DFT results

Task: estimate the r²SCAN+rVV10 result for MgScInSe3 (space group No. 63).
Answer: electron occupation of the 3d subshell per scandium atom 1.6, electron occupation of the 5s subshell per indium atom 1.9, band center ε_5s − E_VBM of occupied In states -3.15 eV, electron occupation of the 5p subshell per indium atom 1.0, electron occupation of the 4p subshell per selenium atom 4.9 and band center ε_4p − E_VBM of occupied Se states -2.42 eV

Task: estimate the DFT-r2SCAN result for HfZr3O (space group No. 221).
Answer: electron occupation of the 5d subshell per hafnium atom 3.0, normalized first moment of the occupied Hf 5d projected density of states about E_F -1.27 eV, electron occupation of the 4d subshell per zirconium atom 3.0, normalized first moment of the occupied Zr 4d projected density of states about E_F -1.75 eV, electron occupation of the 2p subshell per oxygen atom 4.8 and normalized first moment of the occupied O 2p projected density of states about E_F -7.00 eV

Task: estimate the DFT-r2SCAN result for SrNiGa (space group C2/m).
Answer: electron occupation of the 3d subshell per nickel atom 9.0, normalized first moment of the occupied Ni 3d projected density of states about E_F -1.71 eV, electron occupation of the 4s subshell per gallium atom 1.5, normalized first moment of the occupied Ga 4s projected density of states about E_F -6.17 eV, electron occupation of the 4p subshell per gallium atom 2.6 and normalized first moment of the occupied Ga 4p projected density of states about E_F -2.42 eV

Task: estimate the r²SCAN+rVV10 result for Rb3NdBi2S6 (space group No. 12).
Answer: electron occupation of the 3p subshell per sulfur atom 4.9 and band center ε_3p − E_VBM of occupied S states -1.56 eV

Task: estimate the DFT-r2SCAN result for BaZn2Sn2 (space group No. 129).
Answer: electron occupation of the 5p subshell per tin atom 3.7 and normalized first moment of the occupied Sn 5p projected density of states about E_F -2.55 eV

Q: What does DFT-r2SCAN give for LaIrSiP (space group No. 129)?
A: The electron occupation of the 5d subshell per lanthanum atom is 2.0, the electron occupation of the 4f subshell per lanthanum atom is 0.2, the normalized first moment of the occupied La 4f projected density of states about E_F is -2.00 eV, the electron occupation of the 5d subshell per iridium atom is 8.1, the normalized first moment of the occupied Ir 5d projected density of states about E_F is -3.64 eV and the electron occupation of the 3p subshell per silicon atom is 2.7.

Q: What does DFT-r2SCAN give for Sc2Pd3Sn (space group No. 164)?
A: The electron occupation of the 3d subshell per scandium atom is 1.7, the normalized first moment of the occupied Sc 3d projected density of states about E_F is -2.53 eV, the electron occupation of the 4d subshell per palladium atom is 9.3, the normalized first moment of the occupied Pd 4d projected density of states about E_F is -3.53 eV, the electron occupation of the 5s subshell per tin atom is 1.4 and the normalized first moment of the occupied Sn 5s projected density of states about E_F is -8.10 eV.

Task: estimate the DFT-r2SCAN result for ZrPd2Bi (space group No. 123).
Answer: electron occupation of the 6p subshell per bismuth atom 3.3 and normalized first moment of the occupied Bi 6p projected density of states about E_F -3.57 eV

Task: estimate the r²SCAN+U result for PbMn(SeO4)2 (space group No. 155).
Answer: electron occupation of the 6s subshell per lead atom 2.0, band center ε_6s − E_VBM of occupied Pb states -6.26 eV, electron occupation of the 6p subshell per lead atom 0.8, band center ε_6p − E_VBM of occupied Pb states -3.54 eV, electron occupation of the 3d subshell per manganese atom 5.1 and band center ε_3d − E_VBM of occupied Mn states -1.84 eV

Q: What does DFT-r2SCAN give for Rb3Hg2F7 (space group No. 139)?
A: The electron occupation of the 4p subshell per rubidium atom is 6.0, the band center ε_4p − E_VBM of occupied Rb states is -8.99 eV, the electron occupation of the 5d subshell per mercury atom is 9.9, the band center ε_5d − E_VBM of occupied Hg states is -4.36 eV, the electron occupation of the 2p subshell per fluorine atom is 5.8 and the band center ε_2p − E_VBM of occupied F states is -2.68 eV.

Task: estimate the DFT-r2SCAN result for Ti2Ir2BiAs (space group No. 6).
Answer: electron occupation of the 3d subshell per titanium atom 2.8, band center ε_3d − E_VBM of occupied Ti states -1.89 eV, electron occupation of the 5d subshell per iridium atom 8.1, band center ε_5d − E_VBM of occupied Ir states -3.08 eV, electron occupation of the 6s subshell per bismuth atom 1.7 and band center ε_6s − E_VBM of occupied Bi states -11.81 eV

Task: estimate the DFT-r2SCAN result for CdCr4Se8 (space group No. 216).
Answer: electron occupation of the 4d subshell per cadmium atom 10, normalized first moment of the occupied Cd 4d projected density of states about E_F -8.45 eV, electron occupation of the 3d subshell per chromium atom 4.7, normalized first moment of the occupied Cr 3d projected density of states about E_F -2.06 eV, electron occupation of the 4p subshell per selenium atom 4.6 and normalized first moment of the occupied Se 4p projected density of states about E_F -2.64 eV

Q: What does r²SCAN+rVV10 give for NaInGa2Br8 (space group No. 147)?
A: The electron occupation of the 4p subshell per bromine atom is 5.4 and the band center ε_4p − E_VBM of occupied Br states is -1.28 eV.

Task: estimate the DFT-r2SCAN result for ZnGa15 (space group No. 187).
Answer: electron occupation of the 3d subshell per zinc atom 9.9, normalized first moment of the occupied Zn 3d projected density of states about E_F -7.82 eV, electron occupation of the 4s subshell per gallium atom 1.2, normalized first moment of the occupied Ga 4s projected density of states about E_F -5.40 eV, electron occupation of the 4p subshell per gallium atom 1.8 and normalized first moment of the occupied Ga 4p projected density of states about E_F -4.22 eV

Q: What does r²SCAN+rVV10 give for PbAl2Se2S2 (space group No. 66)?
A: The electron occupation of the 6s subshell per lead atom is 2.0, the band center ε_6s − E_VBM of occupied Pb states is -6.79 eV, the electron occupation of the 6p subshell per lead atom is 1.4, the electron occupation of the 3p subshell per aluminum atom is 1.6, the electron occupation of the 4p subshell per selenium atom is 4.6 and the band center ε_4p − E_VBM of occupied Se states is -1.91 eV.

Q: What does DFT-r2SCAN give for Mg4Ag4Ga3 (space group No. 12)?
A: The electron occupation of the 4d subshell per silver atom is 9.8, the normalized first moment of the occupied Ag 4d projected density of states about E_F is -5.45 eV, the electron occupation of the 4s subshell per gallium atom is 1.5, the normalized first moment of the occupied Ga 4s projected density of states about E_F is -6.31 eV, the electron occupation of the 4p subshell per gallium atom is 3.0 and the normalized first moment of the occupied Ga 4p projected density of states about E_F is -3.01 eV.